orthorhombic Ba$_{3}$La$_{2}$Cr$_{2}$Ti$_{3}$O$_{15}$ (Cmmm, #65) was studied in r²SCAN+U, where its energy above hull equals 13 meV/atom and its density equals 6.34 g/cm³.

Within r2SCAN, hexagonal Ba$_{3}$GdRu$_{2}$O$_{9}$ (P6$_{3}$/mmc, #194) is found to have an energy above hull of 0.0 meV/atom, a cohesive energy of 5.71 eV/atom and a density of 6.83 g/cm³.

calcium mercury iodide (CaHgI4) (P2/m) was studied in r²SCAN+rVV10, where its energy above hull equals 35 meV/atom, its cohesive energy equals 2.52 eV/atom, its density equals 5.43 g/cm³ and its formation energy with spin-orbit coupling equals -1.042 eV/atom.

Within r²SCAN+rVV10, CoPt3O8 (R-3m) is found to have an energy above hull of 98 meV/atom, a cohesive energy of 4.54 eV/atom, a density of 9.42 g/cm³ and a formation energy with spin-orbit coupling of -0.718 eV/atom.

monoclinic Fe$_{2}$P$_{2}$O$_{7}$·2H$_{2}$O (P2$_{1}$/c, #14) was studied in r²SCAN+U, where its energy above hull equals 0.0 meV/atom and its density equals 3.17 g/cm³.

Gd2Zn(SO4)2(TeO3)2 (P-1) was studied in r2SCAN, where its energy above hull equals 0.0 meV/atom, its cohesive energy equals 4.90 eV/atom, its density equals 5.25 g/cm³ and its formation energy with spin-orbit coupling equals -2.047 eV/atom.

triclinic K$_{2}$AgS$_{8}$O$_{26}$ (P$\bar{1}$, #2) was studied in r2SCAN, where its energy above hull equals 0.0 meV/atom, its cohesive energy equals 4.09 eV/atom and its density equals 2.59 g/cm³.

La3BeInS7 (P63) was studied in r2SCAN, where its energy above hull equals 76 meV/atom, its cohesive energy equals 5.09 eV/atom and its density equals 4.54 g/cm³.

monoclinic Tl$_{4}$NpTe$_{4}$ (C2/m, #12) was studied in r²SCAN+rVV10, where its energy above hull equals 31 meV/atom, its cohesive energy equals 3.31 eV/atom, its density equals 8.19 g/cm³ and its formation energy with spin-orbit coupling equals -0.557 eV/atom.

tetragonal RbAuBr$_{2}$Cl (I4/mmm, #139) was studied in r²SCAN+rVV10, where its energy above hull equals 0.0 meV/atom, its cohesive energy equals 2.84 eV/atom, its density equals 5.13 g/cm³ and its formation energy with spin-orbit coupling equals -1.056 eV/atom.

monoclinic AgZrTeO$_{6}$ (C2/c, #15) was studied in r2SCAN, where its energy above hull equals 87 meV/atom, its cohesive energy equals 4.74 eV/atom, its density equals 5.80 g/cm³ and its formation energy with spin-orbit coupling equals -1.638 eV/atom.

CuCl2·2H2O (Pmna) was studied in r²SCAN+rVV10, where its energy above hull equals 0.0 meV/atom, its cohesive energy equals 3.40 eV/atom and its density equals 2.65 g/cm³. Experimentally, it has a density of 2540 kg/m³ (298 K).

Mn3B7O13I (F-43c) was studied in r²SCAN+U, where its energy above hull equals 0.0 meV/atom, its density equals 4.09 g/cm³ and its formation energy with spin-orbit coupling equals -2.489 eV/atom.

Within r²SCAN+rVV10, CdBr (C2/m) is found to have an energy above hull of 63 meV/atom, a cohesive energy of 2.13 eV/atom and a density of 5.47 g/cm³.

Within r2SCAN, CsBe2AcF8 (R-3) is found to have an energy above hull of 74 meV/atom, a cohesive energy of 5.32 eV/atom, a density of 4.39 g/cm³ and a formation energy with spin-orbit coupling of -3.746 eV/atom.

Within r2SCAN, tetragonal Al$_{2}$CS (I$\bar{4}$2d, #122) is found to have an energy above hull of 0.0 meV/atom, a cohesive energy of 5.16 eV/atom and a density of 2.67 g/cm³.

trigonal BaSrAg$_{2}$As$_{2}$ (P$\bar{3}$m1, #164) was studied in r²SCAN+rVV10, where its energy above hull equals 0.0 meV/atom, its cohesive energy equals 3.71 eV/atom and its density equals 6.33 g/cm³.

Within r2SCAN, K3LiPb3O8 (R-3m) is found to have an energy above hull of 27 meV/atom, a cohesive energy of 3.71 eV/atom, a density of 6.18 g/cm³ and a formation energy with spin-orbit coupling of -1.305 eV/atom.

orthorhombic UBrCl$_{2}$ (Cmcm, #63) was studied in r²SCAN+rVV10, where its energy above hull equals 9 meV/atom, its cohesive energy equals 4.68 eV/atom, its density equals 6.31 g/cm³ and its formation energy with spin-orbit coupling equals -2.108 eV/atom. In the lab, UBrCl2 (phase not stated) shows a formation enthalpy of -202.1 kcal/mol (298 K, relative to gaseous Br2 or I2, inferred from tabulated entropies).

Within r²SCAN+rVV10, monoclinic BaYAgTe$_{3}$ (P2$_{1}$/m, #11) is found to have an energy above hull of 8 meV/atom, a cohesive energy of 4.36 eV/atom, a density of 5.97 g/cm³ and a formation energy with spin-orbit coupling of -1.477 eV/atom.

Within r²SCAN+rVV10, triclinic C$_{12}$H$_{18}$ (P$\bar{1}$, #2) is found to have an energy above hull of 66 meV/atom, a cohesive energy of 4.61 eV/atom and a density of 1.19 g/cm³.

tetragonal Tl$_{2}$TiBr$_{2}$F$_{4}$ (I4/mmm, #139) was studied in r2SCAN, where its energy above hull equals 59 meV/atom, its cohesive energy equals 4.06 eV/atom, its density equals 5.74 g/cm³ and its formation energy with spin-orbit coupling equals -2.351 eV/atom.

Ba2CuTeO6 (I4/mmm) was studied in r²SCAN+U, where its energy above hull equals 7 meV/atom, its density equals 6.85 g/cm³ and its formation energy with spin-orbit coupling equals -2.082 eV/atom.

Within r²SCAN+rVV10, rhombohedral K$_{3}$Tl$_{4}$AgCl$_{8}$ (R$\bar{3}$m, #166) is found to have an energy above hull of 43 meV/atom, a cohesive energy of 3.12 eV/atom, a density of 4.64 g/cm³ and a formation energy with spin-orbit coupling of -1.464 eV/atom.